Computed values

Q: What does GGA-PBE give for In<sub>2</sub>AlPAs<sub>2</sub> (No. 8)?
A: The volume of the conventional unit cell is 316.0 Å³, the number of atoms in the cell is 12 and the volume per atom is 26.33 Å³.

Task: estimate the AM05 result for TiNbCP (No. 123).
Answer: volume of the conventional unit cell (Z = 1) 51.47 Å³ and volume per atom 12.87 Å³

Q: What does PET-OMat-S (machine-learned potential) give for Rb2MnCl4Br2 (I4/mmm)?
A: The cell volume V (Z = 2) is 553.4 Å³.

Q: What does r²SCAN give for PbSnSSe (No. 10)?
A: The conventional cell volume is 216.0 Å³ and the number of formula units Z is 2.

Task: estimate the SOGGA result for KInS<sub>2</sub> (No. 166).
Answer: unit-cell volume (hexagonal axes, Z = 3) 279.3 Å³ and volume per atom 23.28 Å³

Q: What does GGA-PBEsol give for Sc2PBi (R-3m)?
A: The unit cell volume (hexagonal axes) is 260.9 Å³ and the number of formula units Z is 3.

Task: estimate the MS-B86bl result for CaRhN (P42/mmc).
Answer: unit-cell volume (6 atoms) 99.96 Å³

Q: What does r²SCAN+rVV10 give for LiAlSiTe<sub>4</sub> (No. 82)?
A: The cell volume V (14 atoms) is 427.0 Å³.